Pt2NiIn (I4/mmm); r²SCAN; Ni-site V<sub>zz</sub>: -10.2 ×10²¹ V/m²; η of the EFG at Ni: 0.13; magnitude of the Ni quadrupole coupling constant: 39.9 MHz; highest-frequency Ni NQR line: 20.0 MHz; In-site V<sub>zz</sub>: -4.35 ×10²¹ V/m²; η of the EFG at In: 0.52